Q: What does RPBE give for a (010)-oriented Ti2VBC2 surface [Cmcm] (slab: large)?
A: The RPBE adsorption energy of H is -0.56 eV.

Task: estimate the r2SCAN result for Sr5C4S [Cm].
Answer: ρλ product along the least favorable axis 172 ×10⁻¹⁶ Ω m²

Task: estimate the r2SCAN+rVV10 result for SrCuThSe4 [P2_1/m].
Answer: Sr 4d projected DOS at the Fermi level (states/eV per Sr atom) 0.006, Cu 3d projected DOS at the Fermi level (states/eV per Cu atom) 0.064, Th 6d projected DOS at the Fermi level (states/eV per Th atom) 0.017, Th 5f projected DOS at the Fermi level (states/eV per Th atom) 0.047 and Se 4p projected DOS at the Fermi level (states/eV per Se atom) 0.093

Task: estimate the r2SCAN result for CaYF5 [C2/c].
Answer: slope of Eg versus pressure 24.6 meV/GPa, calculated dE_g/d ln V -2.01 eV, calculated logarithmic volume derivative of the minimum direct bandgap -2.01 eV and modulus of hydrostatic compression 81.8 GPa

Q: What does r2SCAN give for a dilute Cu dopant in Fe2MnAl [I4mm] (remark: it replaces Mn; with a chemical potential of -0.05 eV for the replaced atom)?
A: The heat of solution with respect to the pure elemental solute is -0.03 eV.

Q: What does r2SCAN give for Zr6RuSi2 [P-62m]?
A: The electric field gradient Vzz at Ru is 13.0 ×10²¹ V/m², the EFG asymmetry parameter η at the Ru site is 0.00, the unsigned quadrupole coupling constant (QCC) of Ru is 145 MHz, the highest Ru NQR frequency is 43.4 MHz, the electric field gradient Vzz at Si is 2.41 ×10²¹ V/m² and the EFG asymmetry parameter η at the Si site is 0.00.

Task: estimate the r2SCAN with HSE06 band edges result for oxygen replacing phosphorus in Cd2SnGeP4 [I-4] (growth conditions giving the lowest defect formation energy) (remark: further charges may be stable).
Answer: ΔHf (EF = E_VBM + Eg/2) 1.76 eV

Task: estimate the r2SCAN result for Ca2LaGeN [P4/mmm].
Answer: free-carrier plasma frequency 0.76 eV, √⟨v_F²⟩ 4.93 ×10⁵ m/s, electrical resistivity times electron MFP 450 ×10⁻¹⁶ Ω m², ωp,min 0.40 eV, Drude plasma energy (maximum over directions) 0.88 eV and ρ0λ along the best axis 344 ×10⁻¹⁶ Ω m²

Task: estimate the r2SCAN and HSE06 result for BaLaCuO4 [I4mm].
Answer: wavenumber of the highest-lying longitudinal polar phonon 618 cm-1

Task: estimate the r2SCAN result for Nb2RhSi2 [C2/m].
Answer: density of states at the Fermi level 0.36 per eV per atom

Q: What does r2SCAN+rVV10 give for Y3Bi2As [I4/mmm]?
A: The ε″ (interband, 0.5 eV) is 10, the ε″ (interband, 0.75 eV) is 4.5, the ε″ (interband, 1 eV) is 7.2, the ε″ (interband, 1.25 eV) is 14, the ε″ (interband, 1.5 eV) is 13 and the ε″ (interband, 2 eV) is 12.

Q: What does r2SCAN+U shifted to the HSE06 gap give for Ca2Cr2O7 [P-1]?
A: The calculated optical absorption onset relative to Eg is 0.13 eV, the photon energy at which the direct absorption coefficient reaches 10 μm⁻¹ is 2.03 eV, the direct optical absorption coefficient α at λ = 589 nm is 11 per μm and the ideal PCE at 0.5 μm absorber thickness (direct transitions only) is 20.7 %.

Q: What does r2SCAN give for Fr2IrF6 [I4/mmm]?
A: The atomic volume is 21.9 Å³ per atom.

Task: estimate the r2SCAN result for Nb3CP [Cmcm].
Answer: elastic constant C44 98.3 GPa, elastic constant C55 147 GPa and elastic constant C66 147 GPa

Task: estimate the r2SCAN+rVV10 result for monoclinic Cu2GeS3(010) on orthorhombic Ba3P4(100).
Answer: shortest distance across the interface 2.19 angstrom

Task: estimate the r2SCAN+rVV10 shifted to the HSE06 gap result for KCu2AsBr6 [R-3].
Answer: ordinary refractive index at 589 nm 2.49 and refractive index nc at 589 nm 2.13